Computed values

## DyNi4As2 (space group P4_2/mnm)
GGA-PBE results
volume of the unit cell: 197.5 Å³
number of formula units Z: 2